Computed values

formula & symmetry & functional & result \\
\hline
PbSi8C & R3m & HSE06 & cell volume V (hexagonal axes) 588.9 Å³; number of formula units Z 3 \\
TaMo5 & C2/m & PBEsol & cell volume V (12 atoms) 187.8 Å³; volume per atom 15.65 Å³ \\
FeTaTe3 & P2_1/m & r2SCAN+rVV10 & cell volume V (10 atoms) 267.6 Å³ \\
Mo4Ta5 & I4/mmm & r2SCAN & cell volume V 302.8 Å³; number of formula units Z 2 \\
AlCNbTi2 & P4/mmm & r2SCAN & cell volume V 74.20 Å³; number of formula units Z 1; volume per atom 14.84 Å³ \\
Ta2O5 & I4/mmm & r2SCAN & cell volume V 1586 Å³; number of formula units Z 16; volume per atom 14.16 Å³ \\
Li2MnNa4O4 & P4_2/nmc & PBE+U & cell volume V (Z = 2) 279.2 Å³ \\
Mg2Pt3W & P4/mmm & MACE-MPA-0 (machine-learned potential) & cell volume V (6 atoms) 93.87 Å³ \\
D019 WIr3 & P63/mmc & BEEF-vdW & cell volume V (8 atoms) 118.7 Å³; volume per atom 14.83 Å³ \\
BaPd2Te4 & P2_1/m & r2SCAN & cell volume V (14 atoms) 445.1 Å³ \\
BaO6SrTi2 & Fm-3m & MS2 & cell volume V 492.4 Å³; number of atoms in the cell 40 \\
Nb2Ti4Ta3 & P-3m1 & PBEsol & cell volume V (Z = 1) 153.0 Å³ \\